ZrRuFeSn (F$\bar{4}$3m)
functional: r2SCAN+rVV10
conventional cell volume: 251.8 Å³
number of formula units Z: 4

HgAgO (F-43m)
functional: r²SCAN
conventional cell volume (Z = 4): 199.6 Å³

HfYB4 (Pmmm)
functional: r2SCAN+SOC
conventional cell volume (6 atoms): 65.69 Å³

Na$_3$MoN$_3$ (Cc)
functional: r²SCAN
conventional cell volume (56 atoms): 842.8 Å³
volume per atom: 15.05 Å³

MnNi$_6$Al (P4/mmm)
functional: MACE-MPA-0 (machine-learned potential)
conventional cell volume (8 atoms): 90.85 Å³
volume per atom: 11.36 Å³

Mg$_2$CdZn$_3$Te$_6$ (P3m1)
functional: r²SCAN
conventional cell volume (12 atoms): 376.0 Å³

Zn$_5$Ga$_2$Al$_2$ (Imma)
functional: r²SCAN
conventional cell volume (Z = 4): 583.2 Å³
volume per atom: 16.20 Å³

Ba$_4$RhCu (P2/m)
functional: r2SCAN+rVV10
conventional cell volume: 260.6 Å³
number of atoms in the cell: 6
volume per atom: 43.43 Å³

Hf$_2$PtNiGe$_2$ (R3m)
functional: DFT-LDA
conventional cell volume (hexagonal axes, 18 atoms): 309.9 Å³

Mg$_3$PdAu$_8$ (P$\bar{4}$m2)
functional: GGA-PBEsol
conventional cell volume (Z = 1): 222.8 Å³

ordered Hf$_{0.75}$Zr$_{0.25}$O$_2$ (P1)
functional: GGA-PBEsol
conventional cell volume (12 atoms): 132.8 Å³
volume per atom: 11.07 Å³

CrF$_3$ (R$\bar{3}$c)
functional: r²SCAN
conventional cell volume (hexagonal axes): 280.8 Å³
number of formula units Z: 6

CaLa$_2$MgN (P4/mmm)
functional: r2SCAN+rVV10
conventional cell volume (Z = 1): 133.4 Å³

hcp Li (P6$_3$/mmc)
functional: GGA-PBEsol
conventional cell volume: 40.18 Å³
number of atoms in the cell: 2

SrW$_5$Ge$_3$ (P$\bar{1}$)
functional: r²SCAN
conventional cell volume: 1398 Å³
number of formula units Z: 8

RbYSe2 (R-3m)
functional: HSEsol
conventional cell volume (hexagonal axes, Z = 3): 356.3 Å³